ZnTe (space group No. 216), phosphorus incorporated on the tellurium sublattice / HSE06 / trap level Et − Ev (0/−1) 0.07 eV / trap depth Ec − Et (0/−1) 2.24 eV; vs experimental value: ZnTe (F-43m): defect level above the valence band = 63.5 meV (for P, acceptor)
Ta4Ba5O15 (space group No. 164), oxygen interstitial / r²SCAN with HSE06 band edges / trap level Et − Ev (+1/0) 1.15 eV / trap depth Ec − Et (+1/0) 3.38 eV / trap level Et − Ev (0/−2) 3.39 eV / trap depth Ec − Et (0/−2) 1.13 eV
ordered Mg0.125Cd0.875Te (space group No. 216), tellurium vacancy, site 16e at 0.62 0.62 0.62 / r²SCAN+rVV10 with HSE06 band edges (remark: further charges may be stable) / trap level Et − Ev (+2/0) 0.83 eV / trap depth Ec − Et (+2/0) 0.93 eV
ordered Al2CSe0.5S0.5 (space group No. 82), carbon antisite on the sulfur site / HSE06 / trap level Et − Ev (0/−1) 0.29 eV / trap depth Ec − Et (0/−1) 2.00 eV / trap level Et − Ev (−1/−2) 1.41 eV / trap depth Ec − Et (−1/−2) 0.88 eV
amorphous InGaZnO4, silicon incorporated on the zinc site, mean over sites / HSE06 (remark: this method failed its lab check; a learned potential made the glass; often metastable; the carrier often lies away from the defect) / trap level Et − Ev (+2/0) 2.99 eV / trap depth Ec − Et (+2/0) -0.24 eV
Al2Ca3N4 (space group No. 15), aluminum antisite on the calcium site, site 4e at 0 0.1 0.25 / HSE06 / trap level Et − Ev (+1/0) 2.91 eV / trap depth Ec − Et (+1/0) 0.83 eV / trap level Et − Ev (0/−1) 3.25 eV / trap depth Ec − Et (0/−1) 0.50 eV
MgCd4Te5 (space group I-4m2), Cd vacancy, site 4e at 0 0 0.2 / r²SCAN+rVV10 with HSE06 band edges (remark: further charges may be stable) / trap level Et − Ev (+2/0) 0.20 eV / trap depth Ec − Et (+2/0) 1.66 eV / trap level Et − Ev (−1/−2) 0.70 eV / trap depth Ec − Et (−1/−2) 1.16 eV
YLa3O6 (space group No. 206), nitrogen incorporated on the oxygen sublattice / r²SCAN with HSE06 band edges / trap level Et − Ev (+3/+2) 0.98 eV / trap depth Ec − Et (+3/+2) 3.54 eV / trap level Et − Ev (+2/0) 1.50 eV / trap depth Ec − Et (+2/0) 3.02 eV / trap level Et − Ev (0/−1) 2.18 eV / trap depth Ec − Et (0/−1) 2.34 eV
CaBr2·6H2O (space group No. 150), selenium incorporated on the bromine sublattice / HSE06 / trap level Et − Ev (+1/0) 1.75 eV / trap depth Ec − Et (+1/0) 3.62 eV / trap level Et − Ev (0/−1) 2.32 eV / trap depth Ec − Et (0/−1) 3.05 eV
ScInSe2 (space group R3m), Mg on Sc's site / HSE06 / trap level Et − Ev (0/−1) 0.00 eV / trap depth Ec − Et (0/−1) 0.40 eV
periclase (MgO), boron-vacancy pair (B_Mg–V_Mg) / r2SCAN / trap level Et − Ev (+2/+1) -0.37 eV / trap level Et − Ev (+1/0) -0.06 eV / trap level Et − Ev (0/−1) 0.26 eV
pyrite-type SnO2 (space group No. 205), gallium incorporated on the tin sublattice / r²SCAN with HSE06 band edges / trap level Et − Ev (+2/+1) 0.88 eV / trap depth Ec − Et (+2/+1) 1.69 eV / trap level Et − Ev (+1/0) 0.94 eV / trap depth Ec − Et (+1/0) 1.63 eV / trap level Et − Ev (0/−1) 1.00 eV / trap depth Ec − Et (0/−1) 1.57 eV
sulvanite (VCu3S4), magnesium incorporated on the copper sublattice / r²SCAN with HSE06 band edges / trap level Et − Ev (+1/0) 1.05 eV / trap depth Ec − Et (+1/0) 0.99 eV / trap level Et − Ev (0/−1) 1.65 eV / trap depth Ec − Et (0/−1) 0.38 eV
2H-WS2 (space group No. 194), interstitial sodium / HSE06 / trap level Et − Ev (+1/0) 1.51 eV / trap depth Ec − Et (+1/0) 0.08 eV
ordered W0.5Mo0.5O3 (space group No. 38), fluorine incorporated on the oxygen sublattice, site 4d at 0 0.25 0.8 / r²SCAN with HSE06 band edges (remark: further charges may be stable) / trap level Et − Ev (+1/0) 2.72 eV / trap depth Ec − Et (+1/0) 0.01 eV
alpha-SnSe, tin vacancy / HSE06 (remark: further charges may be stable) / trap level Et − Ev (+2/0) 0.09 eV / trap depth Ec − Et (+2/0) 0.95 eV / trap level Et − Ev (0/−2) 0.12 eV / trap depth Ec − Et (0/−2) 0.93 eV
chalcopyrite InAgTe2, tellurium antisite on the indium site / HSE06 / trap level Et − Ev (+1/0) 0.41 eV / trap depth Ec − Et (+1/0) 0.58 eV / trap level Et − Ev (0/−1) 0.62 eV / trap depth Ec − Et (0/−1) 0.37 eV
MgZnO2 (space group P3m1), Mg vacancy / r²SCAN with HSE06 band edges / trap level Et − Ev (−1/−2) 2.20 eV / trap depth Ec − Et (−1/−2) 1.33 eV
ZnAg2SiS4 (space group No. 7), silicon antisite on the zinc site / HSE06 (remark: further charges may be stable) / trap level Et − Ev (+2/0) 1.47 eV / trap depth Ec − Et (+2/0) 1.49 eV
rutile ZnF2 (space group P42/mnm), O on F's site / DD-RSH-CAM (remark: further charges may be stable) / trap level Et − Ev (+1/0) 2.30 eV / trap depth Ec − Et (+1/0) 7.98 eV / trap level Et − Ev (0/−1) 6.69 eV / trap depth Ec − Et (0/−1) 3.59 eV
β-Ga2O3, calcium-vacancy pair (Ca_Ga–V_Ga) / r2SCAN (remark: Ca_Ga–v_Ga(0) can rearrange into a lower defect; Ca_Ga–v_Ga can rearrange into a lower defect) / trap level Et − Ev (0/−1) 1.41 eV
alpha-Al2O3 (space group No. 167), lanthanum-magnesium pair (La_Al–Mg_Al) / HSE06 (remark: the host may rearrange around La_Al–Mg_Al(+1)) / trap level Et − Ev (+2/+1) 0.24 eV / trap depth Ec − Et (+2/+1) 7.87 eV / trap level Et − Ev (+1/0) 0.66 eV / trap depth Ec − Et (+1/0) 7.45 eV
ordered Mg0.75Zn0.25O (space group No. 221), aluminum incorporated on the magnesium sublattice / HSE06 / trap level Et − Ev (+1/0) 4.17 eV / trap depth Ec − Et (+1/0) 0.03 eV
K2NiF4-type Ca2GeO4 (space group No. 139), germanium interstitial / r²SCAN with HSE06 band edges / trap level Et − Ev (−1/−2) 4.05 eV / trap depth Ec − Et (−1/−2) 1.03 eV